Simulation summary

At the DFT (LDA) level, GeSSe in P21/c shows a mean atomic volume of 24.0 Å3/atom. According to DFT (r2SCAN), Y4B3C4 in P-1 has a bare conduction-electron plasma energy Ep of 3.17 eV, an unscreened plasma energy (minimum over polarisation directions) of 1.94 eV, a lowest-energy plasmon of 16.98 eV, a percentage of solar radiation absorbed by an opaque slab of 62 %, a visible light transmission (VLT) through a 10 nm film of 43 % and a width of the hyperbolic frequency range of 0.31 eV. According to r²SCAN shifted to the HSE06 gap, sodium hydrazinidoborane in P21/c has a refractive index at 589 nm at 20° to the c axis of 1.56, a RI at 589 nm (along b) of 1.57 and an index of refraction at 46° to the a-axis for a wavelength of 589 nm of 1.60. According to HSE12s, Pt2Cu3Al3 in P-62m (in the unit cell of Ni2Cu3Al3) has a calculated energy gap of 0.00 eV. At the r²SCAN+rVV10 level, Fm-3m Ag(111) on Pmmn Cu3Ge(100), fit 2 shows an interfacial work of separation of 2.17 J/m², a minimum interfacial distance of 2.54 angstrom and a contact potential Vc of -0.431 eV. At the DFT (r2SCAN) level, Sc3AsS3 in P21/m shows a B0 of 81 GPa. At the hybrid DFT (HSE06) level, the (001) surface of BeP2 in C2/c (11.2 Å film) shows an E_vac − E_VBM of 4.81 eV. According to DFT (r2SCAN), BaB2S4 in P21/c (at 600 K) has a frequency at which the normalised accumulated lattice thermal conductivity for 100 nm crystallites reaches 50% of 51 1/cm and a frequency at which the normalised accumulated lattice thermal conductivity for 100 nm crystallites reaches 90% of 314 1/cm. At the DFT (r2SCAN) level, Sc7Ni2S2 in Imm2 shows a 44 component of the elastic stiffness tensor in Voigt notation of 38.3 GPa, a 55 component of the elastic stiffness tensor in Voigt notation of 50.1 GPa and a 66 component of the elastic stiffness tensor in Voigt notation of 59.1 GPa. At the DFT (r2SCAN) level, YTaN in P4/nmm shows a mean atomic volume of 15.8 Å3/atom. At the DFT (r2SCAN) level, Sr2LaNbN4 in Pmn21 (300 K) shows a phonon thermal conductivity in the a direction inside one 100 nm grain of 4.3 W m⁻¹ K⁻¹, an intragrain lattice thermal conductivity along b for a grain size of 100 nm of 2.7 W m⁻¹ K⁻¹ and a single-grain lattice thermal conductivity κl (c axis, 100 nm grain) of 5.8 W m⁻¹ K⁻¹. According to DFT (r2SCAN), Sc3SbTe2 in C2/c has a ΔEf of -1.25 eV atom⁻¹. According to DFT-PBEsol, ZrAgPdAu in Pmmm has a lowest zone-center optical phonon frequency (negative if imaginary) of -55.14 1/cm. At the LAK level, Pb2Bi2S5 in P-3m1 shows a calculated energy gap of 1.36 eV. At the DFT (r2SCAN) level, the (111) surface of Sr5Mo2N7 in P-1 (outermost layer Sr, subsurface Sr and N, from the bulk band edges) (remark: The ionisation energy lies outside the usual range, so it may be wrong) shows an E_vac − E_VBM of 1.61 eV. According to r²SCAN+rVV10, Fr2NaAlP2 in Ibam has an energy separation between the two highest valence bands of 0.20 eV. At the the study of doping limits (r²SCAN, against HSE06's band edges) level, chalcopyrite copper aluminum telluride shows an upper limit of the Fermi level under n-type doping, measured down from the CBM of 1.30 eV, a p-type doping limit above the VBM of -0.31 eV and a minimum of the electron and hole doping limits of -0.31 eV. According to DFT (r2SCAN), CsTl2MgF5 in Immm has a Cs 5p electron count per atom (filled states) of 5.9, an occupied Cs 5p band center relative to the valence band maximum of -5.78 eV, a Tl 6s electron count per atom (filled states) of 1.8, an occupied Tl 6s band center relative to the valence band maximum of -2.15 eV, a Tl 6p electron count per atom (filled states) of 0.5 and an occupied Tl 6p band center relative to the valence band maximum of -2.62 eV. According to DFT (r2SCAN), Ta5Cr in C2/m (+1% [001] uniaxial strain) has a lowest zone-center optical phonon frequency (negative if imaginary) of 99.29 1/cm. According to DFT (r2SCAN), Na4Ag3Al10Si4 in I4/mmm has a ρ of 3.21 g/cm^3, an energy relative to competing phases of 12 meV/atom, an atomization energy per atom of 3.30 eV atom⁻¹ and a DOS at the Fermi level of 0.14 per eV per atom. According to DFT (r2SCAN), Mg2SnNb2O8 in C2/c has a Sn 5s electron count per atom (filled states) of 1.8, an occupied Sn 5s band center relative to the valence band maximum of -3.70 eV, a Sn 5p electron count per atom (filled states) of 0.8, an occupied Sn 5p band center relative to the valence band maximum of -4.60 eV, a Nb 4d electron count per atom (filled states) of 2.5 and an occupied Nb 4d band center relative to the valence band maximum of -4.85 eV. According to DFT (r2SCAN), alpha-tin has a F_vib including zero-point energy at 50 K of 21 meV/atom, a F_vib including zero-point energy at 100 K of 14 meV/atom, a F_vib including zero-point energy at 200 K of -14 meV/atom, a F_vib including zero-point energy at 298 K of -53 meV/atom, a F_vib including zero-point energy at 600 K of -217 meV/atom and a F_vib including zero-point energy at 1000 K of -494 meV/atom. According to r²SCAN+U, BiMn3(BO3)4 in C2 has a ΔEf of -2.27 eV atom⁻¹. At the r²SCAN with HSE06 band edges level, Ga-site Si in Cu2GaAlO4 in P-3m1 (under the most favorable growth conditions for the defect) shows a defect formation energy at mid-gap of 1.48 eV. According to DFT (r2SCAN), Pd3Ag2Sb2 in R-3m has a Pd 4d electron count per atom (filled states) of 9.4, an occupied Pd 4d band center relative to the Fermi level of -3.29 eV, an Ag 4d electron count per atom (filled states) of 9.9, an occupied Ag 4d band center relative to the Fermi level of -4.85 eV, a Sb 5s electron count per atom (filled states) of 1.7 and an occupied Sb 5s band center relative to the Fermi level of -9.81 eV. At the DFT (r2SCAN) level, Cs2InPu3O12 in R-3m shows an E_hull of 54 meV/atom, an atomization energy per atom of 5.06 eV atom⁻¹, a ρ of 6.62 g/cm^3 and a formation energy E_f calculated with spin–orbit coupling (SOC) of -2.500 eV atom⁻¹. According to r²SCAN+rVV10, SrCO3(100) (Pnma) grown on NdBO3(100) (Pnma), coincidence cell 2 has an interfacial work of separation of 1.93 J/m², a minimum interfacial distance of 2.49 angstrom and an interface dipole of -0.117 eV. According to DFT (r2SCAN), PbAlTeO6 in P-31c has a calculated energy gap of 0.00 eV. At the DFT (r2SCAN) level, Ca3LaIr2 in C2/m shows a N(EF) including spin-orbit coupling of 0.54 per eV per atom and a cohesive energy with SOC of 4.24 eV atom⁻¹. According to DFT (r2SCAN), SrTaO3 in Pnma has a percent a-axis strain at 1% volumetric strain of 0.37, a per cent change in b-axis length for a unit-cell volume change of 1 per cent of 0.28 and a linear strain along c (%) per 1% increase in volume of 0.35. According to DFT (r2SCAN), Ag8Zn3Al2 in C2/m has an Ag 4d contribution to N(EF) in states per eV per Ag atom of 0.040, a Zn 3d contribution to N(EF) in states per eV per Zn atom of 0.006 and an Al 3p contribution to N(EF) in states per eV per Al atom of 0.52. According to DFT (r2SCAN), HfZnGaAl in Pmmm has a Drude plasma energy of 6.0 eV, a Fermi-surface rms of the electron group velocity of 1.01 ×10⁶ m/s, a ħω_ln of 19 meV, a coupling-weighted RMS phonon energy of 22 meV, a λ⟨ω²⟩ of 110 meV² and a λ-weighted median phonon energy of 19 meV.